With r2SCAN+rVV10, we obtain for SrTiO<sub>3</sub>(100) [Pm-3m] deposited on InSbS<sub>3</sub>(001) [Pnma] a separation work of 0.34 J m⁻², a closest atomic contact across the interface of 3.00 Å and an interfacial dipole shift of -0.73 eV. With HSE06, we obtain for the Ti<sub>Hf</sub>–C<sub>O</sub> pair in baddeleyite-type hafnium oxide (remark: C_O–Ti_Hf(+6) may not be converged; shallow levels aren't counted) a most positive stable net charge of 6 e. With r2SCAN, we obtain for Ca<sub>2</sub>Pt<sub>3</sub>InGa<sub>4</sub> (P-4m2) a Re ε<sub>r</sub> at 633 nm wavelength of -11 and an ε<sub>2</sub> at 633 nm of 13. With HSE06 with spin–orbit coupling, we obtain for holes in BaSn2 (P-3m1) a Seebeck coefficient at 300 K and a carrier concentration of 1e+18 cm⁻³ of 69 uV/K, a Seebeck coefficient at 300 K and a carrier concentration of 1e+19 cm⁻³ of 88 uV/K and a Seebeck coefficient at 300 K and a carrier concentration of 1e+20 cm⁻³ of 43 uV/K. Calculations on the Fe<sub>Al</sub> defect in SrAl<sub>2</sub>Se<sub>4</sub> (Cccm) with r2SCAN+rVV10 with HSE06 band edges yield a number of unpaired spins in charge state +1 of 4, a number of unpaired spins in charge state 0 of 5, a number of unpaired spins in charge state -1 of 4 and a number of unpaired spins in charge state -2 of 3. Calculations on Rb<sub>2</sub>CaMgF<sub>6</sub> (Fm-3m) (pressure: 4.5 GPa) with SevenNet-0+D3(BJ) (machine-learned potential) yield a V/N of 14.6 Å3/atom. With r2SCAN, we obtain for matlockite (lead chlorofluoride) (P4/nmm) a density of 7.09 g cm⁻³, a formation energy ΔE<sub>cp</sub> relative to the most competing phases of -41 meV/atom and an atomization energy per atom of 3.70 eV/atom. Measurements on PbClF (P4/nmm) find a density of 7.12 g/cm³ (matlockite, specific gravity). With r2SCAN, we obtain for Sr2Mg6Ge3 (P-62m) a CIELAB lightness L* of 75, a CIE a* of -4, a CIELAB b* of -2 and a CIELAB chroma C* of 4. Calculations on LaPt<sub>2</sub>P<sub>2</sub> (I4/mmm) with r2SCAN yield a Re ε<sub>r</sub> at 633 nm wavelength of 6.3 and an ε<sub>2</sub> at 633 nm of 17. Calculations on SrCaTi<sub>2</sub>N<sub>4</sub> (P4mm) with PBEsol (remark: without LO-TO splitting) yield a highest-frequency Γ mode without LO–TO splitting of 824 cm⁻¹. With r2SCAN shifted to the HSE06 gap, we obtain for RbScCr2O8 (P-3m1) an ordinary-ray index of refraction at a wavelength of 589 nm of 2.03 and a n<sub>c</sub>(589 nm) of 2.04. Calculations on LuAlCl<sub>6</sub> (C2) with rev-vdW-DF2 yield a V/N of 25.1 Å3/atom. With r2SCAN, we obtain for Sn on Si's site in amorphous Si3N4 (mean over sites, Fermi level at the valence band's top, against grey Sn and Si) (remark: the same calculation in HSE06 failed its lab check in oxides; a learned potential made the glass) a formation energy for q = +1 of 4.30 eV, a formation energy for q = 0 of 4.18 eV, a formation energy for q = -1 of 6.21 eV and a formation energy for q = -2 of 8.02 eV. With r2SCAN, we obtain for Ba<sub>2</sub>SrCaO<sub>4</sub> (P2/m) a second-order elastic constant C<sub>11</sub> of 144 GPa, a second-order elastic constant C<sub>12</sub> of 55.1 GPa, a second-order elastic constant C<sub>13</sub> of 55.2 GPa, a second-order elastic constant C<sub>22</sub> of 141 GPa, a second-order elastic constant C<sub>23</sub> of 56.3 GPa and a second-order elastic constant C<sub>33</sub> of 157 GPa. Calculations on AgCd<sub>2</sub>InSe<sub>4</sub> (I-42m) with r2SCAN+rVV10 yield a conduction-band effective mass of 0.09 mₑ. Calculations on NiSi<sub>8</sub>As<sub>8</sub>S<sub>7</sub> (P1) with r2SCAN+rVV10 yield a V/N of 22.0 Å3/atom.